Simulation summary

| Compound | Symmetry | Method | Remark | Result |
|---|---|---|---|---|
| MoSnSe4 | P-6m2, No. 187 | rev-vdW-DF2 | - | cell volume 137.5 Å³; number of formula units Z 1 |
| MoBaO3Cl2 | P1, No. 1 | r2SCAN+rVV10 | - | conventional cell volume 141.0 Å³; number of atoms in the cell 7; volume per atom 20.15 Å³ |
| ZrRuSiN | R3m | PET-OMat-S (machine-learned potential) | doubtful: it relaxed to a cell whose proportions differ from the given one's by over 8% | volume of the unit cell (hexagonal axes, Z = 3) 177.4 Å³ |
| CaF2-type NiSi2 | - | DFT-PBEsol | - | conventional cell volume (Z = 4) 157.4 Å³ |